First-principles data

PBE predicts that Ag2P2Te3S3 (Cm) has a cell volume of 573.2 Å³, a number of formula units Z of 2 and a volume per atom of 28.66 Å³.
r2SCAN gives LiAuSb (F-43m) a cell volume of 259.1 Å³, a number of atoms in the cell of 12 and a volume per atom of 21.60 Å³.
vdW-DF-cx gives ZrTi3Si3Ge (Pm) a cell volume of 126.5 Å³ and a number of formula units Z of 1.
PBEsol gives wurtzite cadmium oxide (P63mc) a cell volume (4 atoms) of 64.88 Å³.
revTPSS gives PtGe (platinum monogermanide) (P63/mmc) a cell volume (4 atoms) of 67.52 Å³.
MACE-MPA-0 (machine-learned potential) gives NiAg3 (P4/mmm) a cell volume (4 atoms) of 64.86 Å³.
r2SCAN gives MnPdBe (P4/mmm) a cell volume (Z = 2) of 73.86 Å³.
PBE predicts that hexagonal-diamond germanium (P63/mmc) has a cell volume of 96.21 Å³, a number of atoms in the cell of 4 and a volume per atom of 24.05 Å³.
r2SCAN predicts that Ti2Ge3Si (Pmma) has a cell volume of 187.4 Å³, a number of formula units Z of 2 and a volume per atom of 15.62 Å³.
PBE+U gives Na2Ca2V3O10 (I4/mmm) a cell volume (Z = 2) of 395.1 Å³.
MACE-MPA-0 (machine-learned potential) predicts that B20 nickel monosilicide (P213) has a cell volume of 89.61 Å³ and a number of atoms in the cell of 8.
MACE-MPA-0 (machine-learned potential) predicts that In7P2As2Sb3 (R3m) has a cell volume (hexagonal axes, Z = 3) of 1319 Å³.